Computed values

Crystal  Space group  Functional  Shear modulus μ [GPa]  Tensile modulus [GPa]  Lateral contraction ratio ν  Density [g/cm^3]  Bulk modulus [GPa]  Universal elastic anisotropy (A_U)
Y2Mg  P4/mmm  DFT-r2SCAN  22.0  56.1  0.28  3.76  41.8  4.1